{"compound": "Sc4Ti4Si3Ge", "space_group": "I4mm", "method": "MS-PBEl", "remark": "doubtful: it includes the strain energy of another functional's geometry", "alloy formation enthalpy from the P4/nmm parent compounds ScTiSi and ScTiGe [meV per atom]": 0.104}